Calculated properties

Task: estimate the WC result for CaFeO2 in P4/mmm.
Answer: magnetization M 0.76 Bohr magnetons per atom

Q: What does HSEsol give for Ag8Mg16Ga7AlTe32 in I-42m?
A: The magnetization M is 0.00 Bohr magnetons per atom.

Task: estimate the r2SCAN result for BaNiScS<sub>3</sub> in Cmcm, no. 63.
Answer: magnetization M 0.00 Bohr magnetons per atom

Task: estimate the r2SCAN result for Zr<sub>4</sub>Al<sub>3</sub>C<sub>6</sub> in P6<sub>3</sub>/mmc, no. 194.
Answer: magnetization M 0.00 Bohr magnetons per atom

Task: estimate the r2SCAN result for CePd2Ga3 in P6/mmm, hexagonal (remark: the magnetic order is undecided).
Answer: magnetization M 0.00 Bohr magnetons per atom

Q: What does r2SCAN give for RbY<sub>3</sub>(CN<sub>2</sub>)<sub>5</sub> in P2<sub>1</sub>/m, no. 11?
A: The magnetization M is 0.00 Bohr magnetons per atom.

Q: What does HSE06 give for ordered TlTa<sub>0.5</sub>Nb<sub>0.5</sub>O<sub>3</sub> in R3, no. 146?
A: The magnetization M is 0.00 Bohr magnetons per atom.

Task: estimate the r2SCAN+rVV10 result for BiSc2O3Cl3 in P31m.
Answer: magnetization M 0.00 Bohr magnetons per atom

Task: estimate the r2SCAN+rVV10 result for ordered K<sub>1.5</sub>Na<sub>0.5</sub>MoO<sub>4</sub> in C2/c, no. 15.
Answer: magnetization M 0.00 Bohr magnetons per atom

Q: What does r2SCAN give for Cu<sub>3</sub>MnSe<sub>2</sub>S<sub>2</sub> in Cmm2, no. 35?
A: The magnetization M is 0.25 Bohr magnetons per atom.

Task: estimate the r2SCANh result for CaO2 in I4/mmm.
Answer: magnetization M 0.00 Bohr magnetons per atom

Q: What does r2SCAN give for Mg<sub>3</sub>NiO<sub>4</sub> in Pm-3m, no. 221 (uniaxially strained by -1.5% along [110])?
A: The magnetization M is 0.00 Bohr magnetons per atom.

Q: What does r2SCAN give for LiNi<sub>4</sub>Be<sub>3</sub> in Im-3m, no. 229?
A: The magnetization M is 0.00 Bohr magnetons per atom.

Task: estimate the r2SCAN+U result for CaMoO<sub>3</sub> in P2<sub>1</sub>/c, no. 14.
Answer: magnetization M 0.00 Bohr magnetons per atom

Q: What does r2SCAN-L give for BaVSe<sub>3</sub> in Pm-3m, no. 221?
A: The magnetization M is 0.23 Bohr magnetons per atom.

Task: estimate the r2SCAN result for Sr<sub>2</sub>Ga<sub>2</sub>Si<sub>3</sub>O<sub>9</sub> in R3, no. 146.
Answer: magnetization M 0.00 Bohr magnetons per atom

Task: estimate the r2SCAN result for Rh<sub>2</sub>AuZn<sub>2</sub> in Pmma, no. 51.
Answer: magnetization M 0.00 Bohr magnetons per atom

Task: estimate the LDA result for MnAuF6 in R-3.
Answer: magnetization M 0.25 Bohr magnetons per atom

Q: What does PBEsol give for a (010)-oriented slab of Hf<sub>2</sub>TiIrO<sub>8</sub> (thickness ≈ 10 Å, indexed as {110} in the underlying tetragonal cell, S substituted for the outermost O)?
A: The magnetization M is 0.08 Bohr magnetons per atom.

Task: estimate the r2SCAN result for Mn6Zn2CN in P4/mmm (remark: the magnetic order is undecided).
Answer: magnetization M 0.58 Bohr magnetons per atom

Q: What does r2SCAN+rVV10 give for BaAl<sub>2</sub>Sb<sub>2</sub>O<sub>7</sub> in R32, no. 155?
A: The magnetization M is 0.00 Bohr magnetons per atom.

Q: What does r2SCAN+U+rVV10 give for ordered Cs<sub>0.5</sub>K<sub>0.5</sub>FeCl<sub>4</sub> in C2/m, no. 12?
A: The magnetization M is 0.00 Bohr magnetons per atom.

Task: estimate the r2SCAN result for BiGa<sub>2</sub>Al(BO<sub>3</sub>)<sub>4</sub> in C2, no. 5.
Answer: magnetization M 0.00 Bohr magnetons per atom

Task: estimate the LDA result for MgRuCo<sub>2</sub>C in P4/mmm, no. 123 (+1.5% (001) biaxial strain).
Answer: magnetization M 0.10 Bohr magnetons per atom

Q: What does r2SCAN+U give for NaMgFe(SO<sub>4</sub>)<sub>3</sub> in R-3, no. 148?
A: The magnetization M is 0.00 Bohr magnetons per atom.

Task: estimate the HSE06 result for IrNi<sub>5</sub> in P-62m, no. 189 (-1.5% (0001) biaxial strain).
Answer: magnetization M 0.79 Bohr magnetons per atom

Q: What does r2SCAN give for La2MnC2 in C2/m, monoclinic?
A: The magnetization M is 0.00 Bohr magnetons per atom.

Task: estimate the HSE06+D3 result for ordered As<sub>2</sub>Te<sub>0.75</sub>S<sub>2.25</sub> in P-1, no. 2.
Answer: magnetization M 0.00 Bohr magnetons per atom

Q: What does r2SCAN give for Hf<sub>3</sub>Fe<sub>2</sub>Ga<sub>4</sub> in C2/m, no. 12?
A: The magnetization M is 0.00 Bohr magnetons per atom.

Task: estimate the r2SCAN result for Sc<sub>3</sub>N<sub>2</sub>Se in P6<sub>3</sub>/mmc, no. 194.
Answer: magnetization M 0.00 Bohr magnetons per atom

Task: estimate the HSEsol result for ordered GeTe<sub>0.75</sub>Se<sub>0.25</sub> in R3m, no. 160.
Answer: magnetization M 0.00 Bohr magnetons per atom

Task: estimate the PBEsol result for LaNi2Si2 in I4/mmm.
Answer: magnetization M 0.00 Bohr magnetons per atom